At the r2SCAN+U level, BaSmFe2O5 (P4/mmm, no. 123) shows a net magnetisation without the 4f contribution of 0.00 μB per formula unit.
According to r2SCAN meta-GGA, Tb5Pd2In4 (Pbam) has a net magnetisation without the 4f contribution of 0.26 μB per formula unit, a non-4f contribution to the magnetisation of 0.011 T and a degree of spin polarisation at the Fermi energy in per cent (4f moments omitted) of 9.